Computed values

PBEsol run on Y2IrCo (space group P4/mmm) finished: unit cell volume = 75.10 Å³, number of formula units Z = 1
PBEsol run on Ge2STe (space group R3m) finished: unit cell volume (hexagonal axes) = 268.9 Å³, number of atoms in the cell = 12, volume per atom = 22.41 Å³
r2SCAN+U run on Ni2Al2O5 (space group Pmma) finished: volume of the unit cell (36 atoms) = 337.7 Å³
r²SCAN run on Ni2GaAl (space group Fm-3m) finished: unit cell volume (16 atoms) = 188.8 Å³
r2SCAN+rVV10 run on Al2SbAs (space group R3m) finished: conventional cell volume (hexagonal axes, 12 atoms) = 310.4 Å³
LDA run on SrCaIr4In4 (space group Cmmm) finished: unit-cell volume (20 atoms) = 426.8 Å³
r²SCAN run on Eu2(CO3)2(C2O4)·2H2O (space group Amm2) finished: cell volume V = 590.0 Å³, number of formula units Z = 2
PBEsol run on K2LiBiCl6 (space group P4/mmm) finished: unit cell volume = 297.3 Å³, number of formula units Z = 1
r²SCAN run on BaVNiAs2 (space group I-4m2) finished: unit cell volume = 212.3 Å³, number of atoms in the cell = 10, volume per atom = 21.23 Å³
r2SCANh run on InGa15Mo8O48 (space group Fmm2) finished: cell volume (288 atoms) = 2975 Å³
r2SCAN+rVV10 run on TlPbPS4 (space group Pnma) finished: unit cell volume = 699.2 Å³, number of formula units Z = 4
r2SCAN+rVV10 run on strontium thiogallate (space group Cccm) finished: cell volume = 654.1 Å³, number of atoms in the cell = 28